Simulation summary

Calculations on electrons in SrTeSe2 (Pm) with r2SCAN with spin–orbit coupling (remark: The undoped crystal's own electrons and holes change the coefficient by 10 μV/K or more up to 10¹⁸ per cm³ at 600 K and up to 10¹⁹ at 900 K, and the second set's often at heavier doping and lower temperature too. Those values hang on the gap, and on giving electrons and holes the same relaxation time. r2SCAN usually makes a gap too narrow. HSE06 gives these bands a gap of 0.78 eV) yield a highest power factor over relaxation time (with a coefficient of at least 100 microvolt per K, 300 K) of 4.4 ×10¹⁰ W/(m K² s), a highest power factor over relaxation time (with a coefficient of at least 100 microvolt per K, 600 K) of 14 ×10¹⁰ W/(m K² s) and a highest power factor over relaxation time (with a coefficient of at least 100 microvolt per K, 900 K) of 33 ×10¹⁰ W/(m K² s). Calculations on zinc cobalt oxide (ZnCo3O7) (R-3) with r2SCAN+U shifted to the HSE06 gap yield a refractive index at long wavelengths of 2.74, an electronic permittivity of 7.52, a refractive index at 589 nm of 3.15, a birefringence at long wavelengths of 0.491, a birefringence at 589 nm of 0.730 and an onset of direct absorption at 1 per μm of 2.36 eV. Calculations on Eu2PdH4 (Pnma) with r²SCAN yield an electron density of states mass of 1.3 m_e, an effective density of conduction states at 300 K of 3.8e+19 per cm³, a distance to the next conduction band of its spin of 0.00 eV, a distance to the conduction bottom of the other spin of 0.55 eV, a hole mass of 6.1 m_e and a hole density of states mass of 4.4 m_e. With rVV10+SOC, we obtain for the Gd_Ta defect in 2H-tantalum diselenide (on 1 of 8 sublattice sites) a density of states within about 0.4 eV of the Fermi level of 0.553 states/eV per atom, a net spin moment of the cell of 7.004 μB, a largest spin moment on one atom of 6.725 μB and a largest orbital moment on one atom, in size of 0.027 μB.